* Ti2Cu2GeO8 (C2/m): a learned potential, harmonic, at constant volume, on a structure that the potential relaxed and DFT didn't constant-volume heat capacity CV at 298 K (MLIP, harmonic approximation) 237 J/(mol K)
* In2AgPSe2 (I-4m2), element: Ag: a learned potential, harmonic, at constant volume, on a structure that the potential relaxed and DFT didn't constant-volume heat capacity CV at 298 K (MLIP, harmonic approximation) 140.4 J/(mol K)
* HgB2S2 (P-3m1), element: Hg: a learned potential, harmonic, at constant volume, without any electrons' part, on a structure that the potential relaxed and DFT didn't constant-volume heat capacity CV at 298 K (MLIP, harmonic approximation) 87.0 J/(mol K)
* ordered Mg0.25Hg0.75O (C2): PET-MAD, harmonic, at constant volume, on a structure that the potential relaxed and DFT didn't constant-volume heat capacity CV at 298 K (MLIP, harmonic approximation) 41.4 J/(mol K)